DFT results

| formula | space group | case | theory | calculated band gap [eV] |
|---|---|---|---|---|
| CuIn | P63/mmc, hexagonal | -1.5% uniaxial strain parallel to [1-100] | DFT (LDA) | 0.00 |
| Eu3NbO6 | P21/c, monoclinic | - | DFT-HSE06 | 0.37 |